cubic Mn$_6$Ti$_6$B (space group Fd$\bar{3}$m, cubic) by GGA-PBE -> cell volume 1398 Å³, number of atoms in the cell 104
cubic SnIrHfLi (space group F$\bar{4}$3m, cubic) by vdW-DF-cx -> unit cell volume (Z = 4) 265.4 Å³, volume per atom 16.59 Å³